MgPbTe6Zn4 in P3m1, same cell size and shape as MgHgZn4Te6 | HSE06 | avg. NN distance rNN: 2.670 Å | mean distance between the lead site and the 4 closest atoms: 3.056 Å